Calculated properties

Within PBEsol, harmonic, at constant volume, tetragonal NpSe5U (space group P4_2mc, #105) is found to have a harmonic heat capacity at 298 K by PBEsol of 168.7 J/(mol K). rhombohedral LaOF (space group R-3m) was studied in PBEsol, harmonic, at constant volume, where its harmonic heat capacity at 298 K by PBEsol equals 65.1 J/(mol K). Within PBEsol, harmonic, at constant volume, trigonal Al3Pt2 (space group P-3m1, #164) is found to have a harmonic heat capacity at 298 K by PBEsol of 113.0 J/(mol K). hexagonal AgPd3Sr2 (space group P6_3/mmc, #194) was studied in PBEsol, harmonic, at constant volume, where its harmonic heat capacity at 298 K by PBEsol equals 145.8 J/(mol K). TiNb2Ge2 (space group P4/mbm) (element: Ge) was studied in PBEsol, harmonic, at constant volume, where its harmonic heat capacity at 298 K by PBEsol equals 114.0 J/(mol K). Experimentally, Mg2Si (Fm-3m) has a heat capacity of 68.43 J/(mol K) (298.15 K, calorimetry). β-Mg2Si was studied in PBEsol, harmonic, at constant volume, where its harmonic heat capacity at 298 K by PBEsol equals 67.5 J/(mol K). Within PBEsol, harmonic, at constant volume, tetragonal CaCdN (space group P4/nmm, #129) is found to have a harmonic heat capacity at 298 K by PBEsol of 66.0 J/(mol K). triclinic InRbSe6Sn2 (space group P1, #1) (element: Rb) was studied in PBEsol, harmonic, at constant volume, where its harmonic heat capacity at 298 K by PBEsol equals 240 J/(mol K). trigonal FrMo3O8 (space group P-3m1, #164) was studied in PBEsol, harmonic, at constant volume, where its harmonic heat capacity at 298 K by PBEsol equals 232 J/(mol K). Within PBEsol, harmonic, at constant volume, tetragonal N2Zr (space group I4/mcm, #140) is found to have a harmonic heat capacity at 298 K by PBEsol of 51.0 J/(mol K). Within PBEsol, harmonic, at constant volume, tetragonal GePrRu (space group P4/nmm, #129) is found to have a harmonic heat capacity at 298 K by PBEsol of 71.1 J/(mol K). hexagonal CdKP (space group P6_3/mmc, #194) (element: K) was studied in PBEsol, harmonic, at constant volume, where its harmonic heat capacity at 298 K by PBEsol equals 71.1 J/(mol K). orthorhombic AlF6MgNa (space group Imma, #74) was studied in PBEsol, harmonic, at constant volume, where its harmonic heat capacity at 298 K by PBEsol equals 181.8 J/(mol K). Within PBEsol, harmonic, at constant volume, Ir2AlGe2 (space group P-3m1) (element: Ge) is found to have a harmonic heat capacity at 298 K by PBEsol of 117.0 J/(mol K). Within PBEsol, harmonic, at constant volume, tetragonal GaRhSr (space group P4/nmm, #129) is found to have a harmonic heat capacity at 298 K by PBEsol of 71.7 J/(mol K). hexagonal OsPaSn (space group P-62m, #189) (element: Sn) was studied in PBEsol, harmonic, at constant volume, where its harmonic heat capacity at 298 K by PBEsol equals 72.6 J/(mol K). NaAu2 (space group Fd-3m) (element: Au) was studied in PBEsol, harmonic, at constant volume, where its harmonic heat capacity at 298 K by PBEsol equals 72.9 J/(mol K). orthorhombic Ca3Mg4Si4 (space group Immm, #71) was studied in PBEsol, harmonic, at constant volume, where its harmonic heat capacity at 298 K by PBEsol equals 250 J/(mol K). Within PBEsol, harmonic, at constant volume, B2 YZn (space group Pm-3m) is found to have a harmonic heat capacity at 298 K by PBEsol of 48.6 J/(mol K). orthorhombic BeNa2O2 (space group Ibam, #72) was studied in PBEsol, harmonic, at constant volume, where its harmonic heat capacity at 298 K by PBEsol equals 93.5 J/(mol K). tetragonal SeSnTh (space group P4/nmm, #129) was studied in PBEsol, harmonic, at constant volume, where its harmonic heat capacity at 298 K by PBEsol equals 72.6 J/(mol K). monoclinic F3O3PTh (space group Cc, #9) was studied in PBEsol, harmonic, at constant volume, where its harmonic heat capacity at 298 K by PBEsol equals 149.6 J/(mol K). Within PBEsol, harmonic, at constant volume, rhombohedral GeP3 (space group R-3m, #166) is found to have a harmonic heat capacity at 298 K by PBEsol of 88.0 J/(mol K). Within PBEsol, harmonic, at constant volume, tetragonal Co2Si2Sm (space group I4/mmm, #139) is found to have a harmonic heat capacity at 298 K by PBEsol of 108.5 J/(mol K). CoLuO3 perovskite was studied in PBEsol, harmonic, at constant volume, where its harmonic heat capacity at 298 K by PBEsol equals 95.0 J/(mol K). Within PBEsol, harmonic, at constant volume, orthorhombic GeHfIr (space group Pnma, #62) (element: Ge) is found to have a harmonic heat capacity at 298 K by PBEsol of 71.1 J/(mol K). Within PBEsol, harmonic, at constant volume, triclinic CN4Th2 (space group P-1, #2) is found to have a harmonic heat capacity at 298 K by PBEsol of 128.8 J/(mol K). B1 LaTe was studied in PBEsol, harmonic, at constant volume, where its harmonic heat capacity at 298 K by PBEsol equals 48.8 J/(mol K). Within PBEsol, harmonic, at constant volume, hexagonal AuGaHf (space group P6_3mc, #186) (element: Au) is found to have a harmonic heat capacity at 298 K by PBEsol of 72.0 J/(mol K). Within PBEsol, harmonic, at constant volume, cubic Ir2TiZn (space group Fm-3m, #225) (element: Zn) is found to have a harmonic heat capacity at 298 K by PBEsol of 92.8 J/(mol K). Within PBEsol, harmonic, at constant volume, hexagonal HfLa3Sb5 (space group P6_3/mcm, #193) is found to have a harmonic heat capacity at 298 K by PBEsol of 218.7 J/(mol K). tetragonal Si2Tc2Th (space group I4/mmm, #139) was studied in PBEsol, harmonic, at constant volume, where its harmonic heat capacity at 298 K by PBEsol equals 111.5 J/(mol K).